Simulation summary

BePH (C2/m)
functional: hybrid DFT (HSE06)
computed smallest direct gap: 2.34 eV
computed band gap with SOC: 2.27 eV

orthorhombic AgBiCuO<sub>4</sub> (Imma, no. 74)
functional: r2SCAN+U
⟨V<sub>Bader</sub>⟩(Ag): 18.9 Å^3
⟨V<sub>Bader</sub>⟩(Bi): 13.4 Å^3
⟨V<sub>Bader</sub>⟩(Cu): 10.6 Å^3
⟨V<sub>Bader</sub>⟩(O): 13.2 Å^3